First-principles data

compound  symmetry  case  functional  remark  result
Ge3SiO8  #154  oxygen vacancy, Wyckoff position 6c at (0.19, 0.55, 0.92)  DD-RSH-CAM  further charges may be stable  (+2/0) CTL above the VBM 4.05 eV; (+2/0) CTL below the CBM 5.03 eV; (0/-1) CTL above the VBM 7.88 eV; (0/-1) CTL below the CBM 1.20 eV; (-1/-2) CTL above the VBM 8.22 eV; (-1/-2) CTL below the CBM 0.86 eV
P2S7  #14  arsenic substitutional on sulfur, 4e site (0.4, 0.74, 0.66)  r2SCAN+rVV10 with HSE06 band edges  -  (+1/0) CTL above the VBM 0.76 eV; (+1/0) CTL below the CBM 2.20 eV; (0/-1) CTL above the VBM 1.91 eV; (0/-1) CTL below the CBM 1.06 eV
In2Mg2Se5  #164  indium-on-selenium antisite defect, Wyckoff 2d, x = 1/3, y = 2/3, z = 0.4  HSE06  further charges may be stable  (+1/0) CTL above the VBM 1.00 eV; (+1/0) CTL below the CBM 0.45 eV; (0/-1) CTL above the VBM 1.04 eV; (0/-1) CTL below the CBM 0.41 eV
monoclinic ZrO2  P21/c  La on Zr's site next to Sc on Zr's site  HSE06  the host may rearrange around La_Zr–Sc_Zr(+1); a lower state of La_Zr–Sc_Zr(+1) may be missing; the host may rearrange around La_Zr–Sc_Zr(0)  (+1/0) CTL above the VBM 0.69 eV; (+1/0) CTL below the CBM 4.51 eV
MgRbAsI6  #149  iodine self-interstitial  DD-RSH-CAM  further charges may be stable  (+1/-1) CTL above the VBM 2.11 eV; (+1/-1) CTL below the CBM 1.91 eV
ScGa3N4  Cm  N vacancy, site 2a at 0.06 0 0.71  r2SCAN with HSE06 band edges  further charges may be stable  (0/-1) CTL above the VBM 3.14 eV; (0/-1) CTL below the CBM 0.25 eV
rhombohedral barium titanium oxide  -  niobium substitutional on titanium  DD-RSH-CAM  further charges may be stable  (+1/0) CTL above the VBM 3.53 eV
TiGeTe6  #12  arsenic substitutional on tellurium, Wyckoff position 4i (0.35, 0, 0.98)  r2SCAN+rVV10 with HSE06 band edges  -  (0/-1) CTL above the VBM 0.01 eV; (0/-1) CTL below the CBM 0.55 eV
lithium peroxide  #12  fluorine substitutional on oxygen  r2SCAN with HSE06 band edges  further charges may be stable  (0/-1) CTL above the VBM 2.60 eV; (0/-1) CTL below the CBM 2.30 eV
C20H14O2  #2  chlorine substitutional on oxygen  r2SCAN+rVV10 with HSE06 band edges  further charges may be stable  (+1/0) CTL above the VBM 1.31 eV; (+1/0) CTL below the CBM 2.27 eV
Tb3ONSe2  #12  selenium vacancy, Wyckoff position 4i (0.37, 0, 0.53)  HSE06  further charges may be stable; 4f levels left out  (+2/+1) CTL above the VBM 1.69 eV; (+2/+1) CTL below the CBM 1.24 eV; (+1/0) CTL above the VBM 2.39 eV; (+1/0) CTL below the CBM 0.54 eV
2H-aluminum nitride  -  hafnium-silicon pair (Hf_Al–Si_Al)  r2SCAN  the host may rearrange around Hf_Al–Si_Al(-2)  (-1/-2) CTL above the VBM 4.86 eV